Calculated properties

[r2SCAN] ordered Hf₀.₅Ti₀.₅N in R-3m: logarithmic average phonon frequency ω_log in r2SCAN = 26.7 meV, r2SCAN London penetration depth λL in the clean limit = 37 nm, clean-limit coherence length (r2SCAN) = 51 nm, r2SCAN superconducting gap anisotropy on the Fermi surface = 49 %, twice the first moment of the Eliashberg function α²F(ω) in r2SCAN = 1079 meV²